Formula & Space group & Case & Functional & Remark & Calculated bandgap energy [eV] \\
\hline
C4N6 & Cmce & - & HSE06 hybrid DFT & - & 3.1 \\
Ir$_4$Pt$_6$Ni$_2$CuAu$_3$ & P1, no. 1 & - & r2SCAN meta-GGA & - & 0.0 \\
monoclinic W$_{2}$MnMgO$_{8}$ & P2 & superlattice with a 1 + 1 repeat & HISS & not the ground state & 4.0 \\
Ce$_2$PaO$_6$ & Immm, no. 71 & - & HSE06 hybrid DFT & - & 0.0 \\
MoPt & P-6m2, no. 187 & - & HSE06 hybrid DFT & - & 0.0 \\
Cs$_2$SrEuBi$_2$ & P-4m2, no. 115 & - & r2SCAN+rVV10 & - & 0.3 \\
C$_{26}$H$_{16}$O$_2$ & P2$_1$/c, no. 14 & - & HSE06+D3(BJ) & doubtful: the cell isn't fully relaxed & 2.6 \\
AlSn$_2$TaO$_6$ & Fm-3m, no. 225 & - & HSE06 hybrid DFT & - & 2.8 \\